First-principles data

Q: What does PBEsol give for MoPdGe2Si2 (R-3m)?
A: The unit cell volume (hexagonal axes) is 298.7 Å³ and the number of atoms in the cell is 18.

Task: estimate the PBEsol result for LiAgSe (P4/nmm) (remark: doubtful: the k-mesh, or the interpolation on it, may be too coarse).
Answer: unit cell volume 103.4 Å³ and number of atoms in the cell 6

Task: estimate the r2SCAN+U result for LiNiCr(PO4)2 (Pmn21).
Answer: volume of the conventional unit cell (26 atoms) 259.0 Å³ and volume per atom 9.960 Å³

Q: What does PBEsol give for Zr3Ti2O10 (C2/m)?
A: The volume of the conventional unit cell is 311.1 Å³, the number of formula units Z is 2 and the volume per atom is 10.37 Å³.

Task: estimate the PET-OMat-S (machine-learned potential) result for TaNbMoMn (P4mm).
Answer: conventional cell volume 62.89 Å³, number of formula units Z 1 and volume per atom 15.72 Å³

Task: estimate the LDA result for Ge7S3Se4 (R3m).
Answer: volume of the unit cell (hexagonal axes) 854.8 Å³ and number of formula units Z 3

Task: estimate the r2SCAN result for RbLi3O2 (C2/m).
Answer: volume of the unit cell 285.6 Å³ and number of formula units Z 4

Q: What does PBEsol give for rock-salt HfC (Fm-3m)?
A: The unit cell volume (8 atoms) is 97.65 Å³.

Q: What does PBE+D3(BJ) give for GeCrTe3 (R-3)?
A: The volume of the unit cell (hexagonal axes, Z = 6) is 793.7 Å³.

Q: What does r2SCAN give for YbPdAuSi2 (I-4m2)?
A: The cell volume V is 176.5 Å³ and the number of atoms in the cell is 10.

Q: What does MACE-MPA-0 (machine-learned potential) give for Hf4AlC3 (P6_3/mmc)?
A: The volume of the unit cell (16 atoms) is 233.3 Å³.

Q: What does r2SCAN+rVV10 give for TeO2F2 (P4/mmm)?
A: The unit cell volume is 89.71 Å³ and the number of atoms in the cell is 5.

Q: What does PET-MAD-S 1.6 (machine-learned potential) give for KInAu2I4 (I222)?
A: The unit-cell volume (Z = 2) is 616.4 Å³ and the volume per atom is 38.53 Å³.

Task: estimate the r2SCAN+rVV10 result for LaSiTe3 (R-3).
Answer: volume of the unit cell (hexagonal axes, 30 atoms) 1079 Å³

Task: estimate the r2SCAN result for CaMgPH (P4/nmm).
Answer: unit cell volume (8 atoms) 139.8 Å³

Task: estimate the PBEsol result for Hf2CoN2 (I4/mmm).
Answer: unit cell volume 113.3 Å³, number of formula units Z 2 and volume per atom 11.33 Å³